{"compound": "rhombohedral FrBiBr6", "space_group": "R-3, no. 148", "method": "PBEsol", "frequency of the lowest Γ-point optical mode (negative values denote imaginary frequencies) [cm⁻¹]": 18.64}
{"compound": "Ta2Pd", "space_group": "P4/nmm", "method": "EAM (force field)", "frequency of the lowest Γ-point optical mode (negative values denote imaginary frequencies) [cm⁻¹]": 71.92}
{"compound": "cubic Nb2MoRu", "space_group": "Fm-3m, no. 225", "method": "r2SCAN", "frequency of the lowest Γ-point optical mode (negative values denote imaginary frequencies) [cm⁻¹]": 192.7}
{"compound": "NaF3", "space_group": "R-3m", "method": "PBEsol", "frequency of the lowest Γ-point optical mode (negative values denote imaginary frequencies) [cm⁻¹]": 128.7, "average high-frequency dielectric constant": 2.414, "directionally averaged long-wavelength refractive index": 1.554, "birefringence (n_e − n_o)": 0.715}
{"compound": "monoclinic Ga2Se2S", "space_group": "Cm, no. 8", "system": "-1.5% biaxial strain in the (100) plane", "method": "PET-OMAD-S+D3(BJ) (machine-learned potential)", "frequency of the lowest Γ-point optical mode (negative values denote imaginary frequencies) [cm⁻¹]": 41.80}
{"compound": "rhombohedral ordered Sn1.5Ge1.5C", "space_group": "R3m, no. 160", "method": "PET-OMAD-S (machine-learned potential)", "frequency of the lowest Γ-point optical mode (negative values denote imaginary frequencies) [cm⁻¹]": -31.21}
{"compound": "RbAlPH", "space_group": "P63mc", "system": "+3% biaxial strain in the (0001) plane", "method": "PET-OMAD-S (machine-learned potential)", "frequency of the lowest Γ-point optical mode (negative values denote imaginary frequencies) [cm⁻¹]": 60.77}
{"compound": "monoclinic ordered Hg0.5Zn0.5Se0.5S0.5", "space_group": "Cc, no. 9", "system": "+2.4% uniaxial strain along [010]", "method": "PBEsol", "frequency of the lowest Γ-point optical mode (negative values denote imaginary frequencies) [cm⁻¹]": 33.45}
{"compound": "cubic TiCo4Ga", "space_group": "F-43m, no. 216", "system": "on the lattice of LuCo4Ga", "method": "r2SCAN", "remark": "doubtful", "frequency of the lowest Γ-point optical mode (negative values denote imaginary frequencies) [cm⁻¹]": 70.70}
{"compound": "tetragonal Ti2TaSn", "space_group": "P4/mmm, no. 123", "method": "PET-OMat-S (machine-learned potential)", "frequency of the lowest Γ-point optical mode (negative values denote imaginary frequencies) [cm⁻¹]": 121.5}
{"compound": "hexagonal YPd2Al", "space_group": "P63/mmc, no. 194", "method": "HSE12", "frequency of the lowest Γ-point optical mode (negative values denote imaginary frequencies) [cm⁻¹]": 73.50}
{"compound": "tetragonal Nb2VRh", "space_group": "P4/mmm, no. 123", "system": "+4.5% biaxial strain in the (001) plane", "method": "SG4", "frequency of the lowest Γ-point optical mode (negative values denote imaginary frequencies) [cm⁻¹]": 116.0}
{"compound": "cubic Ca2AuAs", "space_group": "Fm-3m, no. 225", "method": "r2SCAN", "frequency of the lowest Γ-point optical mode (negative values denote imaginary frequencies) [cm⁻¹]": 65.88}
{"compound": "rhombohedral ordered Ca2NCl0.5I0.5", "space_group": "R-3m, no. 166", "system": "+2.4% biaxial strain in the (11-20) plane", "method": "HSE06", "frequency of the lowest Γ-point optical mode (negative values denote imaginary frequencies) [cm⁻¹]": 53.66}
{"compound": "trigonal BaMgPd2Zn2", "space_group": "P-3m1, no. 164", "system": "+1% biaxial strain in the (11-20) plane, other dimensions held", "method": "PBEsol", "frequency of the lowest Γ-point optical mode (negative values denote imaginary frequencies) [cm⁻¹]": 58.81}
{"compound": "hexagonal TaNi5", "space_group": "P-62m, no. 189", "system": "-3% uniaxial strain along [0001]", "method": "EAM (force field)", "frequency of the lowest Γ-point optical mode (negative values denote imaginary frequencies) [cm⁻¹]": 143.1}